Calculated properties

| Formula | Space group | Case | Method | Remark | Result |
|---|---|---|---|---|---|
| Ca₂EuGaZn₂ | I4/mmm | - | r2SCAN meta-GGA | - | density of states within about 0.4 eV of the Fermi energy 1.119 states/eV per atom; spin polarization near the Fermi level 50.00 %; G_Hill 26.06 GPa; Hill Young's modulus E_H 63.77 GPa; maximum zone-centre phonon frequency ω_max of the modelled cell 189.0 1/cm; largest local magnetic moment (spin contribution) 6.856 Bohr magnetons |
| CuGe₄Pd₃Sr₂ | P-4m2 | - | r2SCAN meta-GGA | - | compression modulus 90 GPa |
| beta-AgGaO₂ (010) surface | - | 10.6 Å film | DFT (PBEsol) | - | surface electron affinity (EA) 6.0 eV |
| CuC₄N₂H₄Cl₂ | C2/m | freestanding sheet, 3 layers | r2SCAN+D3(BJ) | - | surface electron affinity (EA) 4.8 eV |
| IrTa₃Zr₂ | R-3m | - | DFT (PBEsol) | - | lowest q = 0 optical phonon frequency ν_opt (minus sign if imaginary) 88.68 1/cm; basal-plane resistivity due to electron-phonon scattering at 300 K 22.66 micro-ohm cm; phonon resistivity ρ_ph parallel to c at T = 300 K 16.92 micro-ohm cm; electron-phonon coupling constant λ 0.229; electron mean free path at 300 K 10.72 nm |
| La₂Ru₃Si | R-3m | - | r2SCAN meta-GGA | - | real part of the dielectric function at 633 nm -6.0; imaginary relative permittivity (2nk) at 633 nm 24 |
| CsCu4S3 | P4/mmm | - | r2SCAN meta-GGA | - | mass per unit volume 5.31 g/cm³; energy above the convex hull of competing phases 14 meV atom⁻¹; E_coh 3.67 eV atom⁻¹; total density of states (TDOS) at E_F 0.49 per eV per atom |
| Na8HfSi6O18 | R-3m | - | r2SCAN meta-GGA | - | magnetic moment per atom 0.0 μB/atom |
| CuAl | P6/mmm | - | r2SCAN meta-GGA | - | C11 212 GPa; C12 104 GPa; C13 40.2 GPa; C33 248 GPa; C44 51.3 GPa |
| Ge₀.₇₆₂Sn₀.₂₃₈O₂ | P4₂/mnm | random solid solution | HSE06 hybrid DFT | - | bandgap calculated with spin–orbit coupling (SOC) 3.32 eV; theoretical bandgap bowing coefficient b 1.15 eV |
| AgAl₂Hf₂Ni₃ | P3m1 | - | r2SCAN meta-GGA | - | EFG V_zz (Ag) -6.45 ×10²¹ V/m²; (V_xx − V_yy)/V_zz at the Ag site 0.00 |
| Mo₂N₆Sr₃ | Imm2 | - | r2SCAN meta-GGA | signs depend on the cell's orientation | electronic term of the EO tensor element r51 2.96 pm/V; electronic term of the EO tensor element r13 2.16 pm/V; electronic term of the EO tensor element r33 0.36 pm/V; electronic term of the EO tensor element r23 0.46 pm/V; electronic term of the EO tensor element r42 0.42 pm/V |
| Au₁₁CaGa | C2/m | - | r2SCAN meta-GGA | - | color coordinate L* 84; color coordinate a* 1; colour coordinate b* 14; C* 14 |
| AuBr₂CsF | I4/mmm | - | r2SCAN shifted to the HSE06 gap with spin–orbit coupling | - | high-frequency dielectric constant 39.0; zero-frequency electronic birefringence Δn(0) 5.730; birefringence (λ = 589 nm) 1.267; E_onset (direct absorption, α = 1/μm) 0.39 eV; theoretical blueshift of the absorption onset from the bandgap 0.01 eV |
| rhombohedral TlBiTe₂(10-14) grown on cubic BaSnO₃(100) | - | - | r2SCAN+rVV10 with HSE06 band edges | - | valence band offset E_v(TlBiTe₂) − E_v(BaSnO₃) 2.23 eV; conduction band offset E_c(TlBiTe₂) − E_c(BaSnO₃) -0.162 eV |
| Cs2AgPuBr6 | C2/m | - | r2SCAN+U | - | shortest Ag–Br distance 2.85 Å; shortest Pu–Br distance 2.87 Å; shortest Cs–Br distance 3.85 Å |